DFT results

tripotassium hexafluoroaluminate (K3AlF6) (R-3); PBEsol+D3(BJ) (remark: doubtful); hole mass (harmonic mean over directions): 6.223 m_e
SrFeRhAs2 (C2); HSE; theoretical band gap: 0.0 eV
CuClI (P-1), 62% unlike-species pairs, P-1 ordering; PBEsol+DMFT; largest lasting moment of a d shell in the paramagnet: 0.012 μB; largest instantaneous moment of a d shell: 0.311 μB; mass enhancement of the quasiparticles: 1.001
Si3CO8 (C2); HSE; theoretical smallest direct gap: 7.997 eV